Simulation summary

Rb3CuF6 in I4/m by DFT-HSE06 => calculated min. direct gap 4.33 eV
ZrNF in P21/c by r2SCAN's bands fitted to HSE06's (with spin-orbit coupling) => Eg used (HSE06+SOC) 3.29 eV
LuVO3 perovskite by r2SCAN+U => magnetic moment per atom 0.40 μB per atom
BaSr5O6(010) in C2/m, film thickness 11.0 Å by DFT-r2SCAN => γ_surf 1.34 J/m2
calcium orthostannate (101)/cubic lanthanum aluminate (110) by r2SCAN+rVV10 with HSE06 band edges => VBO (Ca2SnO4 − LaAlO3) -0.22 eV, CBO (Ca2SnO4 − LaAlO3) -0.61 eV
YSeCl in Pmmn by MACE-MPA-0+D3(BJ) (machine-learned potential) => average volume per atom 28.5 Å³ per atom
vanadyl arsenate (VAsO5) in P4/nmm by BEEF-vdW => lowest optical phonon frequency at Γ (imaginary shown as negative) -58.50 1/cm
Rb3CeU2S6 in C2/m by r2SCAN+rVV10 => me* along b 0.30 m₀, electron m* (∥ a) 0.31 m₀, effective electron mass along c* 0.74 m₀
LaMg8Pd4 in I4/mmm by DFT-r2SCAN => principal component of the electric field gradient at the lanthanum site 5.92 ×10²¹ V/m², EFG asymmetry (La) 0.00, magnitude of e²qQ/h at the La site 29.5 MHz, La NQR frequency ν_NQR (highest line) 6.32 MHz, principal component of the electric field gradient at the palladium site -8.82 ×10²¹ V/m², EFG asymmetry (Pd) 0.38
Pnma Ni2Si(100) on Fm-3m CaF2(111) by r2SCAN+rVV10 => shortest interfacial contact distance 1.99 Å, interfacial dipole 1.40 eV
Ag2Cd2InGa in Pm, biaxially strained by +3.6% in the (001) plane, cell otherwise fixed by r2SCAN+D3(BJ)-ATM => D(E) averaged from about 0.2 eV below to about 0.2 eV above EF 0.310 states/eV per atom, strain-induced change in total energy 19.43 meV atom⁻¹, mean in-plane stress σ∥ (positive = tensile) 3.961 GPa
CaIr2Zn3 in Cmcm by DFT-r2SCAN => color coordinate L* 76, CIELAB red-green coordinate a* 1, CIE b* 6, chroma in the CIE L*a*b* colour space 6
YOsBeB in Pna2_1, temperature: 300 by DFT-r2SCAN => maximum directional lattice thermal conductivity at room temperature from the Boltzmann transport equation with r2SCAN 18.36 W/m·K, Tr(κL)/3 of the isotopically pure material at room temperature (BTE, r2SCAN functional) 17.18 W/m·K, four-phonon scattering fraction for heat-carrying modes at room temperature from the Boltzmann transport equation with r2SCAN 6.0 %, phonon mean free path at 50% cumulative lattice thermal conductivity at room temperature (BTE, r2SCAN) 84.4 nm, aa component of the lattice thermal conductivity tensor at room temperature (BTE with r2SCAN force constants) 18.36 W/m·K, b-axis lattice thermal conductivity at room temperature from the Boltzmann transport equation with r2SCAN 14.87 W/m·K
SrMo2(PO4)3 in P-1 by r2SCAN+U => ΔEf -2.56 eV/atom
ScCuSn in P-62m by DFT-r2SCAN => calculated Eg^SOC 0.00 eV
Ni3Sn4(100) on AlInN2(100) [wurtzite (11-20)] by r2SCAN+rVV10 (remark: this method failed a lab check: work of separation) => ideal work of separation (W_sep) 2.08 J/m2
BaAlNbO5 in C2/c, Ti dopant on a Nb site (TiNb) by DFT-HSE06 => (2+/1+) CTL above the VBM 1.03 eV, (2+/1+) CTL below the CBM 3.45 eV, (1+/1-) CTL above the VBM 1.29 eV, (1+/1-) CTL below the CBM 3.19 eV
Nb2Co2AlSb in I-42d by DFT-HSE06 => ε∞ 20.7, index of refraction (n) 4.55, linear birefringence 0.003, sub-bandgap reflectance 0.409, αe 20.5 Å³ per formula unit
SrBi2O4 in C2/m, Ni on Bi's site, site 4i at 0.42 0 0.73, in the growth that favours it most by r2SCAN+rVV10 with HSE06 band edges (remark: further charges may be stable) => charge-state 0 formation energy (EF at the VB maximum) 1.22 eV, charge-state -1 formation energy (EF at the VB maximum) 3.26 eV, charge-state -2 formation energy (EF at the VB maximum) 6.72 eV
PbEuI4 in C2/m by r2SCAN+rVV10 => in-plane hole effective mass m*h,∥ 19 m₀, effective hole mass for density of states calculations 14 m₀, effective density of states at the valence band edge at room temperature 1.4e+21 cm⁻³, E(VB) − E(VB−1) in the spin channel of the valence-band maximum 0.00 eV, energy separation between the spin-up and spin-down valence-band maxima 2.32 eV
Sc2GaN3 in P-3m1 by PBEsol0 => calculated energy gap 2.55 eV
Pd4CuAgAu2 in P4/mmm by DFT-r2SCAN => D(EF) 0.49 per eV per atom
LuZn3 in Pnma by DFT-r2SCAN => mean atoms-in-molecules (AIM) charge on Lu 1.57 e, mean atoms-in-molecules (AIM) charge on Zn -0.52 e
Mg4GaSn3 in Pmm2 by DFT-r2SCAN => unscreened intraband plasma energy 4.96 eV, minimum Drude plasma frequency over polarization directions 4.58 eV, first (lowest) plasmon energy 13.03 eV, fraction of incident sunlight absorbed by an opaque specimen 38 %, luminous transmittance of a 10 nm thick film 11 %, width of the hyperbolic region 0.00 eV